Computed values

According to r2SCAN, AlIn3Te4 [Pm-3m] has a cell volume of 231.8 Å³, a number of atoms in the cell of 8 and a volume per atom of 28.98 Å³. According to r2SCAN+rVV10, monoclinic OsPS [P2₁/c, no. 14] has a cell volume of 183.1 Å³ and a number of formula units Z of 4. At the r2SCAN level, Ba2V2O7 [C2/m] shows a cell volume (22 atoms) of 403.7 Å³. At the EAM (force field) level, Ti3Pd5 [P4/mmm] (remark: doubtful: it relaxed to a cell whose proportions differ from the given one's by over 8%) shows a cell volume (8 atoms) of 131.1 Å³ and a volume per atom of 16.39 Å³. According to BLYP, cubic NaAg₃ZrSe₄ [P-43m, no. 215] has a cell volume (Z = 1) of 277.0 Å³. At the r2SCAN level, YBO3 [P6322] shows a cell volume (10 atoms) of 119.6 Å³. According to r2SCAN, tetragonal LaTi₂Si₄ [I4/mmm, no. 139] has a cell volume of 240.4 Å³, a number of atoms in the cell of 14 and a volume per atom of 17.17 Å³. According to PBE, orthorhombic HfTiN [Cmmm, no. 65] has a cell volume of 167.4 Å³, a number of atoms in the cell of 12 and a volume per atom of 13.95 Å³.